First-principles data

| formula | space group | functional | result |
|---|---|---|---|
| Sc4InN5 | R-3m | MACE-MPA-0+D3(BJ) (machine-learned potential) | cell volume V (hexagonal axes) 344.9 Å³; number of atoms in the cell 30 |
| CoB | Pnma, orthorhombic | DFT (LDA) | unit-cell volume 58.94 Å³; number of atoms in the cell 8 |
| SnZnSeTe | R3m, rhombohedral | DFT (LDA) | conventional cell volume (hexagonal axes) 290.4 Å³; number of formula units Z 3; volume per atom 24.20 Å³ |
| BN | P-6m2, hexagonal | r²SCAN+rVV10 | unit cell volume (4 atoms) 34.97 Å³ |
| MgAs2O6 | P-31m | DFT-HSE06 | unit cell volume (9 atoms) 89.37 Å³ |
| InGa2N3 | Cmc21 | DFT-PBE | conventional cell volume 314.0 Å³; number of atoms in the cell 24 |
| HfZr2Co9 | R-3m | DFT-r2SCAN | volume of the unit cell (hexagonal axes, Z = 3) 454.4 Å³ |
| RhSnS | P2_1/c, monoclinic | DFT-PBEsol | volume of the unit cell 219.7 Å³; number of formula units Z 4; volume per atom 18.31 Å³ |